Calculated properties

Mg5Co6Al in Immm was studied in DFT-r2SCAN, where its incompressibility equals 82 GPa.
hexagonal B1 Ir3 Mg3 Ni2 in P-62m was studied in DFT-r2SCAN, where its real part of the dielectric constant at a wavelength of 633 nm equals -0.16 and its optical dielectric constant (imaginary part, 633 nm) equals 21.
Valence-band holes in B1 magnesium monosulfide was studied in PBEsol on HSE06 bands + SOC (remark: The power factor isn't converged with the carriers' mesh of wavevectors), where its ħω_max equals 51 meV.
Within DFT-r2SCAN, ZrCoPt2 in P4/mmm is found to have a DOS at EF with SOC of 0.25 per eV per atom and a cohesive energy including spin-orbit coupling of 5.93 eV atom⁻¹.
Within DFT-HSE06, tetragonal Au3 Cu4 Rh1 in I4/mmm is found to have a calculated energy band gap of 0.00 eV.
MnGa(001) (P4/mmm) grown on TaRuSb(100) (F-43m) was studied in r²SCAN+rVV10, where its minimum interfacial distance equals 2.51 angstrom.
Within DFT-r2SCAN, Au6ZnSb in C2/m is found to have a calculated energy gap including spin-orbit interaction of 0.00 eV.
An O vacancy (VO) in monoclinic tellurium pentoxide (Te2O5) in P2_1 (Wyck. 2a, frac. coords. 0.17 0.58 0.79) was studied in r²SCAN with HSE06 band edges (remark: further charges may be stable), where its 0–0 transition energy for electron capture starting from charge state +2 equals 1.71 eV, its Franck-Condon shift dFC for capture of an electron by a center of charge +2 equals 0.86 eV, its mean energy of the phonons coupled to electron capture by a center of charge +2 equals 44 meV, its classical energy barrier to non-radiative electron capture by the defect in charge state +2 equals 0.21 eV, its free-to-bound emission peak (radiative electron capture, initial q = +2) equals 0.85 eV and its photoluminescence linewidth at 300 K for recombination of a conduction-band electron with the defect in charge state +2 equals 0.55 eV.
Within DFT-r2SCAN, trigonal I1 K1 O6 Ru1 in P312 is found to have a magnetic moment per atom of 0.22 μB per atom.
Within DFT-r2SCAN, monoclinic C3 In3 Mo4 Sc2 in C2/c is found to have a Fermi-level DOS projected onto Sc 3d orbitals (per eV per Sc atom) of 0.41, a Fermi-level DOS projected onto Mo 4d orbitals (per eV per Mo atom) of 1.02, a Fermi-level DOS projected onto In 5s orbitals (per eV per In atom) of 0.035, a Fermi-level DOS projected onto In 5p orbitals (per eV per In atom) of 0.18 and a Fermi-level DOS projected onto C 2p orbitals (per eV per C atom) of 0.10.
Within r²SCAN and HSE06, cubic Gd1 Pt1 Sb1 in F-43m is found to have an elastic tensor component C11 of 173 GPa, an elastic tensor component C12 of 70.5 GPa and an elastic tensor component C44 of 46.8 GPa.
orthorhombic yttrium oxytelluride (Y2O2Te) in Fddd (T = 600 K) was studied in DFT-r2SCAN, where its lattice thermal conductivity (κl) along [100] equals 2.7 W m-1 K-1, its lattice thermal conductivity along the b axis equals 2.0 W m-1 K-1 and its κph ∥ c equals 2.7 W m-1 K-1.
tetragonal Li4 O5 Te1 in I4/m was studied in DD-r²SCANH with spin-orbit coupling, where its calculated energy band gap equals 6.25 eV.
Within r²SCAN+rVV10 with HSE06 band edges, Si on V's site in α-V2O5 in Pmmn is found to have a zero-phonon line energy E_ZPL for capture of a hole by the defect with charge -1 of 1.96 eV and a ΔEb (classical, nonradiative hole capture, q = -1) of 0.24 eV.
Within HSE06 + SOC, CB electrons in tetragonal Ga1 In1 Te4 Zn1 in I-4 is found to have a Seebeck coefficient at 900 K and a carrier concentration of 1e+18 cm⁻³ of -618 μV K⁻¹, a Seebeck coefficient at 900 K and a carrier concentration of 1e+19 cm⁻³ of -421 μV K⁻¹, a Seebeck coefficient at 900 K and a carrier concentration of 1e+20 cm⁻³ of -235 μV K⁻¹ and a Seebeck coefficient at 900 K and a carrier concentration of 1e+21 cm⁻³ of -101 μV K⁻¹.
Within DFT (LDA), ScAsS3Se in P1 (on the lattice of GaAsS3Se) is found to have a calculated energy band gap of 1.02 eV.
gamma-TiCu in P4/nmm (at 300 K) was studied in DFT-r2SCAN, where its 3rd-order/2nd-order force ratio in percent for thermal displacements with classical statistics equals 14, its four-phonon percentage of the total scattering rate of heat-carrying phonons equals 10 and its percentage contribution of tunneling to thermal conductivity equals 1.
The (10-10) surface of hexagonal Ca1 Ge1 Zn1 in P-62m (6.0 Å thick) was studied in HISS (remark: doubtful: it includes the strain energy of another functional's geometry), where its surface energy σ equals 1.22 J m-2.
rhombohedral La1 Sb1 Te1 Y1 in R3m was studied in DFT-HSE06, where its lowest ω_opt(Γ) (< 0 if imaginary) equals 106.8 cm⁻¹.
Within r²SCAN+rVV10, a neutral O vacancy (VO) (site 3 of 4) in monoclinic lead(II) selenate (PbSeO4) in P2_1/c (24-atom cell, μi = μi(pure element)) is found to have a defect formation energy of 1.22 eV.
99Ru Mössbauer spectroscopy of tetragonal Ru1 Ta1 V1 in P4/nmm was studied in DFT-r2SCAN, where its Ru Mössbauer shift δ (w.r.t. Ru metal) equals 0.04 mm/s, its Mössbauer quadrupole coupling of ruthenium equals -0.14 mm/s, its EFG Vzz (Ru) equals -1.79 ×10²¹ V/m² and its EFG asymmetry (Ru) equals 0.00.
InAl3P3Sb in Pmm2 was studied in DFT-r2SCAN, where its atomic volume equals 23.8 Å³ per atom.
Within DFT-r2SCAN, orthorhombic Ag2 Au2 Cu1 Zn1 in Pmc2_1 is found to have a Fermi-level DOS projected onto Cu 3d orbitals (per eV per Cu atom) of 0.079, a Fermi-level DOS projected onto Ag 4d orbitals (per eV per Ag atom) of 0.035, a Fermi-level DOS projected onto Au 5d orbitals (per eV per Au atom) of 0.057 and a Fermi-level DOS projected onto Zn 3d orbitals (per eV per Zn atom) of 0.005.
monoclinic C3H5CuN4S in P2_1/c was studied in r²SCAN+rVV10 shifted to the HSE06 gap, where its direct absorption onset at α = 1 μm⁻¹ equals 3.79 eV, its calculated onset–gap separation (E_onset − E_gap) equals 0.01 eV, its direct absorption onset at α = 10 μm⁻¹ equals 4.05 eV, its α at 589 nm (direct transitions only) equals 0.00 per μm and its maximum theoretical PV efficiency for a 0.5-micrometer-thick absorber (direct absorption only) equals 0.3 %.
Within r²SCAN+rVV10, rhombohedral TlCmS2 in R-3m is found to have a magnitude of the Cm spin magnetic moment with spin-orbit coupling of 6.51 μ_B.
Ba2Cr2Ti4O13 in C2/m was studied in r²SCAN+U, where its electron effective mass m* equals 6.80 mₑ.
Ba4SbPCl2 in P2/m was studied in r²SCAN+rVV10, where its electron occupation of the 5p subshell per barium atom equals 6.0, its VBM-referenced center of mass of the occupied Ba 5p partial DOS equals -13.26 eV, its electron occupation of the 5s subshell per antimony atom equals 1.8, its VBM-referenced center of mass of the occupied Sb 5s partial DOS equals -7.39 eV, its electron occupation of the 5p subshell per antimony atom equals 5.0 and its VBM-referenced center of mass of the occupied Sb 5p partial DOS equals -0.58 eV.
Within r²SCAN+rVV10, kesterite-type Cu2ZnGeTe4 is found to have a Cu root mean square displacement (1D RMSD) at 298 K of 0.125 angstrom, a Zn root mean square displacement (1D RMSD) at 298 K of 0.122 angstrom, a Ge root mean square displacement (1D RMSD) at 298 K of 0.100 angstrom and a Te root mean square displacement (1D RMSD) at 298 K of 0.103 angstrom.
tetragonal Be1 Fe1 Si1 in P4/nmm was studied in DFT-HSE06, where its calculated energy band gap equals 1.09 eV.
pyrochlore Dy2V2O7 was studied in r²SCAN+U, where its local magnetic moment on V excluding 4f moments equals 0.85 μ_B.
Within r²SCAN+U+rVV10, triclinic vanadium trichloride (VCl3) in P-1 (T = 600 K) is found to have a frequency at 50% cumulative lattice thermal conductivity of 52 cm⁻¹ and a frequency at 90% cumulative lattice thermal conductivity of 141 cm⁻¹.
cubic Al4 Ca3 Pd4 in I-43m was studied in DFT-r2SCAN, where its interband ε2 at 0.5 eV equals 75, its interband ε2 at 0.75 eV equals 40, its interband ε2 at 1 eV equals 29, its interband ε2 at 1.25 eV equals 24, its interband ε2 at 1.5 eV equals 18 and its interband ε2 at 2 eV equals 15.